* BaCo2(PO4)2 (R-3): r2SCAN+U mean on site force constant (Ba) 70 N/m, mean on site force constant (Co) 184 N/m, mean on site force constant (P) 974 N/m, mean on site force constant (O) 322 N/m
* perovskite YTiO3 (Pnma): r2SCAN+U mean on site force constant (Y) 204 N/m, mean on site force constant (Ti) 300 N/m, mean on site force constant (O) 172 N/m
* HoCu3Fe4O12 (Im-3): r2SCAN+U mean on site force constant (Ho) 99 N/m, mean on site force constant (Cu) 360 N/m, mean on site force constant (Fe) 246 N/m, mean on site force constant (O) 207 N/m
* dilithium cuprate (Li2CuO2) (Immm): DFT (r2SCAN) mean on site force constant (Li) 89 N/m, mean on site force constant (Cu) 234 N/m, mean on site force constant (O) 185 N/m
* antiperovskite Co3ZnC: DFT (r2SCAN) mean on site force constant (Co) 181 N/m, mean on site force constant (Zn) 95 N/m, mean on site force constant (C) 298 N/m
* Yb3P6O6N8 (P-3): DFT (r2SCAN) mean on site force constant (Yb) 60 N/m, mean on site force constant (P) 859 N/m, mean on site force constant (O) 317 N/m, mean on site force constant (N) 481 N/m
* Ca9In3O2 (C2/m): DFT (r2SCAN) mean on site force constant (Ca) 68 N/m, mean on site force constant (In) 49 N/m, mean on site force constant (O) 89 N/m
* ErMoO4Cl (C2/m): DFT (r2SCAN) mean on site force constant (Er) 189 N/m, mean on site force constant (Mo) 972 N/m, mean on site force constant (O) 265 N/m, mean on site force constant (Cl) 72 N/m
* Na6Be8O11 (P-1): DFT (r2SCAN) mean on site force constant (Na) 54 N/m, mean on site force constant (Be) 304 N/m, mean on site force constant (O) 268 N/m
* Co2VSi (Fm-3m): DFT (r2SCAN) mean on site force constant (Co) 163 N/m, mean on site force constant (V) 203 N/m, mean on site force constant (Si) 167 N/m
* KNa2Sb (Fm-3m): r2SCAN+rVV10 mean on site force constant (K) 29 N/m, mean on site force constant (Na) 28 N/m, mean on site force constant (Sb) 49 N/m
* ZnTe6O13 (R-3): DFT (r2SCAN) mean on site force constant (Zn) 103 N/m, mean on site force constant (Te) 392 N/m, mean on site force constant (O) 193 N/m